DFT results

[PBEsol] NbAu6Ag in C2/m, -1.2% uniaxial strain along [001]: computed electronic band gap = 0.00 eV